Computed values

## Ag5AuSn (space group C2/c)
r2SCAN meta-GGA results
volume per atom: 18.8 Å3/atom